Simulation summary

Within r²SCAN, Li2AgSn (space group F-43m) is found to have a net magnetic moment μ of 0.00 μB per atom.

Within r2SCAN with spin–orbit coupling, Sr6AsP2Cl3 (space group C2/m) is found to have a spin-orbit-induced spin splitting in the valence band of 0.00 meV, a linear-in-k valence-band spin-splitting parameter of 0.00 eV Å, a spin-splitting energy ΔE (CB) of 0.00 meV and a conduction-band spin-splitting coefficient α of 0.00 eV Å.

Within r²SCAN, K3NaW2O8 (space group C2/c) is found to have an E_form of -2.36 eV/atom.

Li3La2AlSn4 (space group P-4m2) was studied in r²SCAN, where its NN Li–Sn separation equals 2.59 Å, its NN Al–Sn separation equals 2.79 Å and its NN Li–La separation equals 3.43 Å.

PdSc2O4 (space group P-1) was studied in r²SCAN, where its crystallographic density D_x equals 4.93 g/cm^3, its decomposition energy ΔE_d (compound minus competing phases) equals 128 meV per atom and its cohesion energy equals 6.15 eV/atom.

Au substituting for Ag in Sr2YAg2 (space group P4/mbm) (1 out of 12) was studied in GGA-PBEsol, where its electronic DOS in a window of about ±0.4 eV centered on the Fermi energy equals 0.884 states/eV per atom.

Within r2SCAN+rVV10, a-SiGeMgOx (Si:Ge:Mg = 56:24:20) (remark: a learned potential made the glass) is found to have a vibrational specific heat (harmonic, T = 100 K) of 0.252 kJ/(kg K), a vibrational specific heat (harmonic, T = 150 K) of 0.391 kJ/(kg K), a vibrational specific heat (harmonic, T = 200 K) of 0.503 kJ/(kg K), a vibrational specific heat (harmonic, T = 250 K) of 0.595 kJ/(kg K), a vibrational specific heat (harmonic, T = 300 K) of 0.670 kJ/(kg K) and a vibrational specific heat (harmonic, T = 400 K) of 0.780 kJ/(kg K).

Li7Yb2CuN4 (space group Imm2) was studied in r²SCAN, where its NN Cu–N separation equals 1.84 Å, its NN Li–N separation equals 1.85 Å and its NN Yb–N separation equals 2.39 Å.

Within r²SCAN, a complex of P substituting for Te and Ga substituting for Cd in CdTe is found to have an E_bind ((Ga(Cd)–P(Te))[0] formed from Ga(Cd)[+1] + P(Te)[−1], > 0 is attractive) of 0.59 eV.

Within rev-vdW-DF2, PbBrCl (space group Cmmm) (fixed CaBrCl cell) is found to have a wavenumber of the lowest-lying optical phonon at the Brillouin zone centre (negative if imaginary) of -73.72 cm-1.

AgTaTeO6 (space group P-31c) was studied in r2SCAN with spin–orbit coupling (remark: The undoped crystal's own electrons and holes change the coefficient by 10 μV/K or more up to 10¹⁹ per cm³ at 900 K, and the second set's often at heavier doping and lower temperature too. Those values, of which some even have their sign reversed, hang on the gap, and on giving electrons and holes the same relaxation time. r2SCAN usually makes a gap too narrow. HSE06 gives these bands a gap of 2.26 eV), where its Seebeck coefficient along a at zero doping and T = 600 K equals -803 μV/K, its Seebeck coefficient along a at zero doping and T = 900 K equals -582 μV/K, its undoped c-axis Seebeck coefficient at 600 K equals 915 μV/K and its undoped c-axis Seebeck coefficient at 900 K equals 709 μV/K.

Within GGA-PBEsol, Na2ZnSn2S6 (space group Fdd2) is found to have an E_form of -0.71 eV/atom.